Simulation summary

[DFT-PBEsol] Ag2Cu3NiSn2 in Pm: unit cell volume (8 atoms) = 120.7 Å³, volume per atom = 15.09 Å³
[Stillinger-Weber (force field)] CdHg2S6Zn3 in P1: unit cell volume = 267.5 Å³, number of atoms in the cell = 12
[r2SCAN+rVV10] H3NaO4Si in P2_13: unit cell volume = 373.0 Å³, number of formula units Z = 4
[HSEsol] Ti4GaC2S in P-6m2: volume of the unit cell (8 atoms) = 100.7 Å³